Calculated properties

We ran LDA on Ga2 Zn1 [P4/mmm] and found that its unit-cell volume is 49.41 Å³, its number of formula units Z is 1 and its volume per atom is 16.47 Å³.
When Ni [Fm-3m] is calculated with PBEsol, the cell volume (4 atoms) is 41.49 Å³.
We ran PET-OMat-S (machine-learned potential) on As2 C2 Nb1 Ta5 [Amm2] and found that its volume of the conventional unit cell is 298.4 Å³, its number of formula units Z is 2 and its volume per atom is 14.92 Å³.
We ran OFR2 on Ga3PSb2 [P3m1] and found that its unit cell volume is 152.7 Å³ and its number of formula units Z is 1.
We ran r2SCAN on Ga3 Nb4 V1 [I4/mcm] and found that its unit cell volume (32 atoms) is 519.7 Å³.
We ran r2SCAN+D3(BJ) on In1 S1 [R3m] and found that its cell volume V (hexagonal axes) is 316.5 Å³ and its number of formula units Z is 6.
We ran HISS on Au1 Pt1 Ti1 [P4/nmm] and found that its volume of the conventional unit cell is 95.59 Å³, its number of atoms in the cell is 6 and its volume per atom is 15.93 Å³.
When Bi1 Pm1 Pt6 [Fm3̄m] is calculated with r2SCAN, the cell volume V (32 atoms) is 569.6 Å³.